{"compound": "selenium (Se)", "space_group": "P3121, trigonal", "method": "r²SCAN+D3(BJ)", "remark": "doubtful: it relaxed to a cell whose proportions differ from the given one's by over 8%", "volume of the conventional unit cell [Å³]": 80.84, "number of atoms in the cell": 3, "volume per atom [Å³]": 26.95}
{"compound": "germanium disulfide (GeS2)", "space_group": "Ibam, orthorhombic", "method": "rVV10", "volume of the conventional unit cell (Z = 4) [Å³]": 310.8}
{"compound": "C4H2S4", "space_group": "P1", "method": "HSE06+D3", "volume of the conventional unit cell (10 atoms) [Å³]": 153.2, "volume per atom [Å³]": 15.32}
{"compound": "rock-salt indium antimonide", "space_group": "Fm-3m, cubic", "method": "DFT (LDA)", "volume of the conventional unit cell (8 atoms) [Å³]": 214.4}
{"compound": "CoAuNi2Ge4", "space_group": "Pm", "method": "MACE-MPA-0 (machine-learned potential)", "volume of the conventional unit cell [Å³]": 118.6, "number of formula units Z": 1}
{"compound": "Co2PtGa3", "space_group": "P4/mmm", "method": "DFT-r2SCAN", "volume of the conventional unit cell (Z = 1) [Å³]": 75.66}
{"compound": "Rb3Ag2CeCl9", "space_group": "P-3m1", "method": "r²SCAN+rVV10", "volume of the conventional unit cell (Z = 1) [Å³]": 442.8}
{"compound": "TiAl2", "space_group": "Cmmm", "method": "DFT-PBE", "volume of the conventional unit cell [Å³]": 191.4, "number of atoms in the cell": 12}